First-principles data

Task: estimate the r2SCAN meta-GGA result for MnTe₂Zr₆ (space group P-62m, No. 189).
Answer: unit cell volume (Z = 1) 194.6 Å³